Calculated properties

lanthanum oxybromide (P4/nmm); AMSET (on r²SCAN's bands); electron drift mobility in the photodiode: 10.3 cm2/V·s; μ$_{p}$ in the photodiode: 4.9 cm2/V·s